We ran MACE-MPA-0 (machine-learned potential) on InGe₂ [C2/m, monoclinic] and found that its conventional cell volume is 134.2 Å³, its number of atoms in the cell is 6 and its volume per atom is 22.37 Å³.
When Be3W3H16C4O12 [P-43n] is calculated with r²SCAN+rVV10, the volume of the unit cell is 847.4 Å³ and the number of atoms in the cell is 76.
We ran r²SCAN+U on LiMoO₂ [Fd-3m, cubic] and found that its volume of the unit cell is 654.1 Å³, its number of formula units Z is 16 and its volume per atom is 10.22 Å³.
When Mg₂EuPd₉ [R-3m, rhombohedral] is calculated with PBE+U, the conventional cell volume (hexagonal axes) is 649.1 Å³ and the number of formula units Z is 3.
We ran AM05 on Ag₄HF₃ [Pm-3m, cubic] and found that its volume of the conventional unit cell is 111.9 Å³ and its number of atoms in the cell is 8.
When GaAlN₂O₈ [C2, monoclinic] is calculated with SevenNet-l3i5 (machine-learned potential), the volume of the conventional unit cell is 270.3 Å³ and the number of formula units Z is 2.
When V₄C [I4₁/amd, tetragonal] is calculated with r2SCAN, the unit cell volume is 235.8 Å³ and the number of atoms in the cell is 20.
We ran r2SCAN on Mn4N [Pm-3m] (remark: doubtful) and found that its unit cell volume is 63.57 Å³ and its number of atoms in the cell is 5.